We ran r2SCAN+U on Ca3Mn2O7 [Cmc21] and found that its elastic constant C44 is 116 GPa, its elastic constant C55 is 95.9 GPa and its elastic constant C66 is 95.0 GPa.

When an interstitial H atom (Hᵢ) in zircon scandium orthovanadate is calculated with r2SCAN with HSE06 band edges (remark: further charges may be stable), the ZPL energy for hole capture by the 0 charge state is 3.15 eV, the E_rel (h⁺ capture at q = 0) is 0.95 eV, the avg. phonon energy (h⁺ capture at q = 0) is 82 meV, the lower bound to the Huang-Rhys S factor for hole capture at a centre in charge state 0 is 11.6, the classical energy barrier for hole capture by multiphonon emission at charge 0 is 1.27 eV and the emission peak energy for radiative hole capture in charge state 0 is 2.20 eV.

When rhombohedral In₂WO₃ [R-3] is calculated with r²SCAN, the crystallographic density Dx is 7.90 g/cm3, the E_compound − E_competing phases is 92 meV atom⁻¹, the crystal binding energy relative to isolated atoms is 5.03 eV/atom and the electronic density of states at the Fermi level N(EF) is 0.14 per eV per atom.

We ran r²SCAN on rhombohedral FrPbF₃ [R3c] and found that its EFG tensor eigenvalue Vzz for Fr is -0.33 ×10²¹ V/m², its ηQ(Fr) is 0.00, its EFG tensor eigenvalue Vzz for Pb is -7.83 ×10²¹ V/m², its ηQ(Pb) is 0.00, its EFG tensor eigenvalue Vzz for F is 4.71 ×10²¹ V/m² and its ηQ(F) is 0.04.